DFT results

r²SCAN predicts that Sr3ScSn2O9 (space group No. 164) has a distance to the convex hull of 61 meV atom⁻¹, a cohesive energy of the solid of 5.42 eV per atom, a DOS at the Fermi level of 0.33 per eV per atom, a bare linear specific-heat coefficient γb of 11.7 mJ/(mol K²), a density of 5.63 g cm⁻³ and a formation energy with SOC of -2.651 eV per atom.

r²SCAN predicts that ordered Ta0.25Nb0.75Cr2 (space group No. 156) has a distance to the convex hull of 145 meV atom⁻¹, a cohesive energy of the solid of 4.45 eV per atom, a DOS at the Fermi level of 0.86 per eV per atom, a bare linear specific-heat coefficient γb of 6.12 mJ/(mol K²), a density of 8.80 g cm⁻³ and a formation energy with SOC of 0.141 eV per atom.

r²SCAN predicts that La2PdAgGe2 (space group No. 187) has a distance to the convex hull of 17 meV atom⁻¹, a cohesive energy of the solid of 4.62 eV per atom, a DOS at the Fermi level of 0.39 per eV per atom, a bare linear specific-heat coefficient γb of 5.52 mJ/(mol K²) and a density of 7.42 g cm⁻³.

r²SCAN gives Ti3In (space group No. 223) a distance to the convex hull of 18 meV atom⁻¹, a cohesive energy of the solid of 4.29 eV per atom, a DOS at the Fermi level of 1.12 per eV per atom, a bare linear specific-heat coefficient γb of 10.60 mJ/(mol K²) and a density of 5.94 g cm⁻³.

r²SCAN predicts that Ni5Cu6Zn (space group Cmmm) has a distance to the convex hull of 88 meV atom⁻¹, a cohesive energy of the solid of 3.96 eV per atom, a DOS at the Fermi level of 0.37 per eV per atom, a bare linear specific-heat coefficient γb of 10.6 mJ/(mol K²) and a density of 9.23 g cm⁻³.

r²SCAN predicts that Sc2ZrNbN4 (space group No. 10) has a distance to the convex hull of 85 meV atom⁻¹, a cohesive energy of the solid of 6.82 eV per atom, a DOS at the Fermi level of 0.33 per eV per atom, a bare linear specific-heat coefficient γb of 6.24 mJ/(mol K²) and a density of 6.07 g cm⁻³.

r²SCAN gives CaLaY2Fe (space group No. 123) a distance to the convex hull of 180 meV atom⁻¹, a cohesive energy of the solid of 3.61 eV per atom, a DOS at the Fermi level of 0.73 per eV per atom, a bare linear specific-heat coefficient γb of 8.55 mJ/(mol K²) and a density of 4.19 g cm⁻³.

r²SCAN predicts that La2MgGa (space group No. 63) has a distance to the convex hull of 0.0 meV atom⁻¹, a cohesive energy of the solid of 3.53 eV per atom, a DOS at the Fermi level of 0.74 per eV per atom, a bare linear specific-heat coefficient γb of 6.96 mJ/(mol K²) and a density of 5.52 g cm⁻³.

r²SCAN gives TiVRh6 (space group No. 123) a distance to the convex hull of 0.0 meV atom⁻¹, a cohesive energy of the solid of 5.80 eV per atom, a DOS at the Fermi level of 0.58 per eV per atom, a bare linear specific-heat coefficient γb of 10.96 mJ/(mol K²) and a density of 10.86 g cm⁻³.

r²SCAN gives Ba2AgZn (space group No. 123) a distance to the convex hull of 43 meV atom⁻¹, a cohesive energy of the solid of 2.29 eV per atom, a DOS at the Fermi level of 0.96 per eV per atom, a bare linear specific-heat coefficient γb of 9.00 mJ/(mol K²) and a density of 5.47 g cm⁻³.

r²SCAN gives Yb6Cu16Al7 (space group Fm-3m) a distance to the convex hull of 0.0 meV atom⁻¹, a cohesive energy of the solid of 3.76 eV per atom, a DOS at the Fermi level of 1.00 per eV per atom, a bare linear specific-heat coefficient γb of 68.7 mJ/(mol K²), a density of 8.17 g cm⁻³ and a formation energy with SOC of -0.345 eV per atom.

r²SCAN gives BaMgGa2 (space group No. 62) a distance to the convex hull of 30 meV atom⁻¹, a cohesive energy of the solid of 2.79 eV per atom, a DOS at the Fermi level of 0.56 per eV per atom, a bare linear specific-heat coefficient γb of 5.24 mJ/(mol K²) and a density of 4.59 g cm⁻³.

r²SCAN gives NbMn3Rh4 (space group No. 123) a distance to the convex hull of 0.0 meV atom⁻¹, a cohesive energy of the solid of 5.26 eV per atom, a DOS at the Fermi level of 0.25 per eV per atom, a bare linear specific-heat coefficient γb of 4.72 mJ/(mol K²) and a density of 9.52 g cm⁻³.

r²SCAN predicts that Ba3Zn4Ge4 (space group No. 71) has a distance to the convex hull of 9 meV atom⁻¹, a cohesive energy of the solid of 3.02 eV per atom, a DOS at the Fermi level of 0.22 per eV per atom, a bare linear specific-heat coefficient γb of 5.6 mJ/(mol K²) and a density of 5.89 g cm⁻³.

r²SCAN predicts that La2PtCu (space group Amm2) has a distance to the convex hull of 21 meV atom⁻¹, a cohesive energy of the solid of 5.08 eV per atom, a DOS at the Fermi level of 0.95 per eV per atom, a bare linear specific-heat coefficient γb of 8.96 mJ/(mol K²), a density of 8.81 g cm⁻³ and a formation energy with SOC of -0.705 eV per atom.

r²SCAN predicts that Ni2Ta9Se6 (space group P-62m) has a distance to the convex hull of 27 meV atom⁻¹, a cohesive energy of the solid of 6.25 eV per atom, a DOS at the Fermi level of 0.38 per eV per atom, a bare linear specific-heat coefficient γb of 15.3 mJ/(mol K²), a density of 11.43 g cm⁻³ and a formation energy with SOC of -0.595 eV per atom.